{"formula": "ordered In0.5Al0.5Te", "sg": "No. 166", "xc": "r2SCAN", "conventional cell volume (hexagonal axes) [Å³]": 345.2, "number of atoms in the cell": 12}
{"formula": "TiAl", "sg": "No. 141", "xc": "PBE", "conventional cell volume [Å³]": 131.3, "number of formula units Z": 4}
{"formula": "YCd4O(BO3)3", "sg": "No. 8", "xc": "MS2", "conventional cell volume (36 atoms) [Å³]": 426.6}
{"formula": "TiHfCAs", "sg": "No. 186", "xc": "r²SCAN-L", "conventional cell volume (8 atoms) [Å³]": 117.1}
{"formula": "Hg8N4ICl3", "sg": "No. 164", "xc": "SOGGA", "conventional cell volume (16 atoms) [Å³]": 427.2}
{"formula": "Ba2Ca2As2O", "sg": "No. 139", "xc": "PET-OMAD-S (machine-learned potential)", "conventional cell volume (Z = 2) [Å³]": 366.1}
{"formula": "HoErOs4", "sg": "P63mc", "xc": "r²SCAN+rVV10", "conventional cell volume [Å³]": 209.2, "number of formula units Z": 2, "volume per atom [Å³]": 17.43}
{"formula": "TiSiO4", "sg": "No. 65", "xc": "MACE-MPA-0 (machine-learned potential)", "conventional cell volume (Z = 2) [Å³]": 111.1}
{"formula": "MnBe3", "sg": "No. 194", "xc": "r2SCAN", "conventional cell volume (8 atoms) [Å³]": 71.92}
{"formula": "SrIn5", "sg": "P6/mmm", "xc": "r²SCAN+rVV10", "conventional cell volume [Å³]": 162.7, "number of atoms in the cell": 6, "volume per atom [Å³]": 27.11}
{"formula": "Sn2GeSi", "sg": "R3m", "xc": "PBEsol", "conventional cell volume (hexagonal axes) [Å³]": 332.1, "number of formula units Z": 3}
{"formula": "KI", "sg": "No. 194", "xc": "PBE+D3(BJ)", "conventional cell volume (4 atoms) [Å³]": 172.0}
{"formula": "AlH4", "sg": "No. 162", "xc": "r²SCAN+rVV10", "conventional cell volume (10 atoms) [Å³]": 118.0}
{"formula": "ordered Bi2Se0.5S0.5", "sg": "No. 7", "xc": "PBEsol", "conventional cell volume [Å³]": 338.7, "number of atoms in the cell": 12, "volume per atom [Å³]": 28.22}
{"formula": "WSi3O8", "sg": "C2", "xc": "LDA", "remark": "doubtful: it relaxed to a cell whose proportions differ from the given one's by over 8%", "conventional cell volume (24 atoms) [Å³]": 318.1}
{"formula": "Rb3LaBr6", "sg": "No. 167", "xc": "r2SCAN", "conventional cell volume (hexagonal axes, Z = 6) [Å³]": 2535, "volume per atom [Å³]": 42.25}
{"formula": "LiTlGeF6", "sg": "No. 216", "xc": "PET-MAD-S 1.6 (machine-learned potential)", "conventional cell volume [Å³]": 512.1, "number of atoms in the cell": 36}
{"formula": "Zr2Tl", "sg": "No. 139", "xc": "MACE-MPA-0 (machine-learned potential)", "conventional cell volume [Å³]": 138.5, "number of atoms in the cell": 6}
{"formula": "Ag5Pb2O6", "sg": "P-31m", "xc": "vdW-DF-C09", "conventional cell volume [Å³]": 198.4, "number of atoms in the cell": 13}
{"formula": "TiNbN2", "sg": "No. 166", "xc": "r2SCAN", "conventional cell volume (hexagonal axes, 12 atoms) [Å³]": 121.5}
{"formula": "Li2MgSn2", "sg": "No. 139", "xc": "r2SCAN", "conventional cell volume [Å³]": 204.8, "number of formula units Z": 2}
{"formula": "Mn4WN5", "sg": "No. 82", "xc": "r2SCAN", "conventional cell volume (20 atoms) [Å³]": 242.2}
{"formula": "AuLi3", "sg": "Pm-3m", "xc": "HSE06", "conventional cell volume [Å³]": 62.81, "number of atoms in the cell": 4, "volume per atom [Å³]": 15.70}
{"formula": "Sr2ZrSnO6", "sg": "No. 12", "xc": "SevenNet-0 (machine-learned potential)", "conventional cell volume (20 atoms) [Å³]": 281.7}